Calculated properties

[r2SCAN meta-GGA] AgCu4NiAl2 (Pm): unit-cell volume = 101.2 Å³, number of atoms in the cell = 8
[HSE06+D3] C7H8N4S (P21): unit cell volume = 406.5 Å³, number of atoms in the cell = 40
[r2SCAN meta-GGA] CaNiAl9 (P63/mmc, No. 194): unit cell volume (Z = 2) = 386.8 Å³, volume per atom = 17.58 Å³
[DFT (PBEsol)] Mg6TlIn3Ga6 (C2, No. 5): cell volume V = 655.9 Å³, number of atoms in the cell = 32